First-principles data

| crystal | space group | theory | remark | result |
|---|---|---|---|---|
| orthorhombic NaCdCrF5 | Pmmm | r2SCAN+U | - | cell volume (Z = 1) 144.4 Å³ |
| rhombohedral ordered Hg0.25Zn0.75Te | R3m | r2SCAN | - | cell volume (hexagonal axes, 24 atoms) 725.1 Å³ |
| tetragonal Hf5ZrCo4 | P4/mmm | PET-OMat-S (machine-learned potential) | - | cell volume 170.5 Å³; number of formula units Z 1 |
| orthorhombic MnRuPd2 | Pmmm | PBE | not the ground state | cell volume 58.41 Å³; number of atoms in the cell 4 |
| TaPt8 | I4/mmm | r2SCAN | - | cell volume 277.5 Å³; number of formula units Z 2; volume per atom 15.41 Å³ |
| MgZnCd2S3Se | Cm | PET-OMAD-S (machine-learned potential) | - | cell volume 376.4 Å³; number of formula units Z 2 |
| In2PAs | P-4m2 | LDA | - | cell volume 104.9 Å³; number of formula units Z 1; volume per atom 26.24 Å³ |
| CsMo2Br7 | I41/amd | r2SCAN+U+rVV10 | - | cell volume (40 atoms) 1220 Å³; volume per atom 30.49 Å³ |
| rhombohedral AgAlO2 | R3m | vdW-DF2 | - | cell volume (hexagonal axes, Z = 3) 163.9 Å³; volume per atom 13.66 Å³ |
| monoclinic In5P2As3 | C2 | PBEsol | - | cell volume 540.6 Å³; number of formula units Z 2 |
| orthorhombic BaCaHf2O6 | Pmm2 | r2SCAN | - | cell volume 140.5 Å³; number of atoms in the cell 10; volume per atom 14.05 Å³ |
| Ba4SrCa3Bi4 | I-42m | PBEsol | - | cell volume (24 atoms) 923.8 Å³ |